Calculated properties

Task: estimate the r2SCAN+U result for monoclinic K3La2CeO6 (C2/m).
Answer: net magnetic moment 1.00 μB per formula unit

Q: What does r2SCAN+rVV10 give for monoclinic KBiO2 (C2/c)?
A: The net magnetic moment is 0.00 μB per formula unit.